Calculated properties

With HSE06, we obtain for LiLaO(OH)2 (P21/m) a cell volume V of 423.6 Å³ and a number of atoms in the cell of 28.

With optB86b-vdW, we obtain for iridium (Ir) (Cmcm) a unit cell volume of 57.78 Å³ and a number of atoms in the cell of 4.

With HSE06+D3, we obtain for rock-salt calcium telluride a unit cell volume of 243.4 Å³, a number of formula units Z of 4 and a volume per atom of 30.43 Å³.

With PET-OMat-S (machine-learned potential), we obtain for In4Ga3AlSb8 (P-4m2) a volume of the conventional unit cell of 531.5 Å³, a number of formula units Z of 1 and a volume per atom of 33.22 Å³.

Calculations on WHfMo2S8 (P-6m2) with GFN1-xTB (tight binding) (remark: doubtful: it relaxed to a cell whose proportions differ from the given one's by over 8%) yield a unit cell volume of 221.0 Å³ and a number of atoms in the cell of 12.

With r2SCAN, we obtain for Au3HfTe4 (P-43m) a cell volume V (8 atoms) of 242.5 Å³.

With r2SCAN+SOC, we obtain for AuInTe2 (I-42d) a unit cell volume of 531.6 Å³ and a number of formula units Z of 4.

Calculations on cubic perovskite barium metasilicate (Pm-3m) with MS-PBEl yield a conventional cell volume (5 atoms) of 55.37 Å³.

Calculations on HfZr3O8 (P1) with AM05 yield a unit-cell volume of 139.3 Å³ and a number of formula units Z of 1.

With r2SCAN+rVV10, we obtain for chromium diiodide (CrI2) (Pbcn) a unit-cell volume of 374.0 Å³ and a number of formula units Z of 4.

Calculations on PdTe3Se2 (P2/m) with HSE06 yield a volume of the conventional unit cell of 162.0 Å³ and a number of atoms in the cell of 6.

With PBEsol, we obtain for silver tetracyanoborate (AgBC4N4) (P-43m) a cell volume (Z = 1) of 183.8 Å³ and a volume per atom of 18.38 Å³.

Calculations on CrPTe (P213) with r2SCAN yield a volume of the unit cell of 243.7 Å³ and a number of atoms in the cell of 12.

With PBEsol, we obtain for GaAlN2 (C2/m) a cell volume of 186.8 Å³, a number of atoms in the cell of 16 and a volume per atom of 11.68 Å³.

Calculations on mercury(II) bromide iodide (HgIBr) (Cm) with r2SCAN+D4 yield a cell volume (Z = 2) of 224.3 Å³.

With PET-OMAD-S (machine-learned potential), we obtain for Al2Te3 (I41md) a unit-cell volume of 697.3 Å³, a number of formula units Z of 4 and a volume per atom of 34.87 Å³.

Calculations on K2NaFeBr6 (Fm-3m) with PBEsol (remark: not the ground state) yield a volume of the conventional unit cell of 1213 Å³, a number of formula units Z of 4 and a volume per atom of 30.34 Å³.

Calculations on LaAuSb (P3m1) with r2SCAN yield a volume of the conventional unit cell (3 atoms) of 81.81 Å³.

Calculations on Bi3Se2S (P-3m1) with PET-MAD-S 1.6 (machine-learned potential) yield a unit cell volume of 162.7 Å³ and a number of formula units Z of 1.

Calculations on HgZn3S4 (Pm) with PBE+D3 yield a volume of the conventional unit cell of 170.1 Å³, a number of formula units Z of 1 and a volume per atom of 21.26 Å³.

With PBE+D3(BJ), we obtain for K2SrH2Br2 (P4/mmm) a unit cell volume of 218.8 Å³ and a number of formula units Z of 1.

With PET-OMat-S (machine-learned potential), we obtain for Nb2ZrSiO8 (Pmm2) a volume of the conventional unit cell of 130.7 Å³ and a number of atoms in the cell of 12.

Calculations on Y2RuNiGe4 (Amm2) with SevenNet-0 (machine-learned potential) yield a volume of the unit cell of 299.1 Å³ and a number of formula units Z of 2.

Calculations on Al2SiSe (R-3m) with HSEsol+SOC yield a volume of the unit cell (hexagonal axes) of 216.0 Å³ and a number of formula units Z of 3.